C14 HfAl2 (space group P63/mmc) | revPBE | volume of the conventional unit cell (Z = 4): 211.4 Å³
rhombohedral Nb1 O6 Pb1 Tl1 Zr1 (space group R3m, No. 160) | HSE06 hybrid DFT | unit cell volume (hexagonal axes): 422.4 Å³ | number of atoms in the cell: 30